DFT results

Q: What does r²SCAN+D3(BJ) give for orthorhombic O [Cmme] (remark: doubtful)?
A: The conventional cell volume is 94.27 Å³ and the number of atoms in the cell is 8.

Q: What does EAM (force field) give for rhombohedral W4Re [R-3m]?
A: The conventional cell volume (hexagonal axes, 15 atoms) is 228.6 Å³ and the volume per atom is 15.24 Å³.

Task: estimate the DFT-r2SCAN result for tetragonal TaGaAl2 [I4/mmm].
Answer: conventional cell volume (Z = 2) 125.0 Å³

Q: What does PBEsol+D3 give for rhombohedral ordered Cd0.5Zn0.5Te [R3m]?
A: The conventional cell volume (hexagonal axes) is 367.8 Å³ and the number of atoms in the cell is 12.

Q: What does DFT-PBEsol give for hexagonal AlB2 [P6/mmm]?
A: The conventional cell volume (Z = 1) is 25.43 Å³ and the volume per atom is 8.476 Å³.

Q: What does DFT-r2SCAN give for Ca4Ga2Sn5 [P2/m]?
A: The conventional cell volume is 303.9 Å³ and the number of formula units Z is 1.

Task: estimate the PET-OMAD-S (machine-learned potential) result for hexagonal CaAu2Al [P6_3/mmc].
Answer: conventional cell volume 160.4 Å³ and number of atoms in the cell 8

Q: What does DFT-r2SCAN give for Mg2GeSiN4 [I-4]?
A: The conventional cell volume is 178.0 Å³ and the number of formula units Z is 2.

Q: What does DFT-PBEsol give for tetragonal YCuOTe [P4/nmm]?
A: The conventional cell volume is 144.0 Å³ and the number of atoms in the cell is 8.

Task: estimate the PET-OMat-S (machine-learned potential) result for tetragonal Sc4As2PSe [P4/mmm].
Answer: conventional cell volume (8 atoms) 160.9 Å³

Task: estimate the DFT-PBEsol result for Pb2AuI7 [P-1].
Answer: conventional cell volume (Z = 1) 378.8 Å³

Task: estimate the DFT-PBEsol result for trigonal InGaPSb [P3m1].
Answer: conventional cell volume 107.7 Å³, number of formula units Z 1 and volume per atom 26.92 Å³

Task: estimate the DFT-r2SCAN result for orthorhombic HfZr2Pd [Cmcm].
Answer: conventional cell volume 334.4 Å³, number of atoms in the cell 16 and volume per atom 20.90 Å³

Task: estimate the DFT-PBEsol result for monoclinic SrWO4 [P2/c].
Answer: conventional cell volume 165.0 Å³, number of formula units Z 2 and volume per atom 13.75 Å³

Q: What does DFT-r2SCAN give for cubic Li3Hg [I4_132]?
A: The conventional cell volume (Z = 8) is 601.6 Å³.

Q: What does optPBE-vdW give for 8H-ZnS [P6_3mc]?
A: The conventional cell volume (16 atoms) is 327.0 Å³.

Task: estimate the SevenNet-l3i5 (machine-learned potential) result for rhombohedral MgNiSn2O6 [R3].
Answer: conventional cell volume (hexagonal axes, Z = 3) 348.5 Å³

Task: estimate the DFT-PBE result for Pt4CuAl3 [Cmmm].
Answer: conventional cell volume (Z = 2) 229.9 Å³

Q: What does DFT-r2SCAN give for mu-Nb6Co7 [R-3m]?
A: The conventional cell volume (hexagonal axes) is 542.2 Å³, the number of formula units Z is 3 and the volume per atom is 13.90 Å³.

Task: estimate the r²SCAN+rVV10 result for orthorhombic Pt3Pb2Se2 [Pmmn].
Answer: conventional cell volume 311.6 Å³ and number of formula units Z 2

Task: estimate the DFT-r2SCAN result for cubic Cs3ZnF5 [P-43m].
Answer: conventional cell volume (9 atoms) 226.1 Å³ and volume per atom 25.12 Å³

Task: estimate the DFT-r2SCAN result for tetragonal BaAuTlPb2 [I4mm].
Answer: conventional cell volume (10 atoms) 312.3 Å³ and volume per atom 31.23 Å³

Task: estimate the DFT-r2SCAN result for cubic Li2CuAl [F-43m].
Answer: conventional cell volume 217.4 Å³ and number of formula units Z 4

Task: estimate the DFT-HSE06 result for orthorhombic Au8In2SnPbSb4 [Cmmm].
Answer: conventional cell volume 749.8 Å³ and number of formula units Z 2

Task: estimate the DFT-r2SCAN result for monoclinic Y3Rh2Ge [P2_1/m].
Answer: conventional cell volume 524.9 Å³ and number of atoms in the cell 24

Task: estimate the SCAN+rVV10 result for rhombohedral LaGaO3.
Answer: conventional cell volume (hexagonal axes) 352.1 Å³ and number of formula units Z 6

Task: estimate the PET-OMat-S (machine-learned potential) result for Ca2EuLa3Zn3In3 [Imm2].
Answer: conventional cell volume 687.5 Å³ and number of formula units Z 2

Q: What does DFT-r2SCAN give for rhombohedral Na5Au13 [R3m]?
A: The conventional cell volume (hexagonal axes) is 1109 Å³ and the number of formula units Z is 3.

Task: estimate the DFT-r2SCAN result for trigonal MnInGaS4 [P3m1].
Answer: conventional cell volume 154.8 Å³ and number of atoms in the cell 7

Task: estimate the r²SCANh result for AgMg2InTe4 [I-42m].
Answer: conventional cell volume 540.8 Å³ and number of formula units Z 2

Q: What does HSEsol give for cubic UO2 [Fm-3m]?
A: The conventional cell volume is 159.0 Å³ and the number of atoms in the cell is 12.

Q: What does optB88-vdW give for trigonal Pb2SiGe3 [P3m1]?
A: The conventional cell volume is 178.1 Å³ and the number of formula units Z is 1.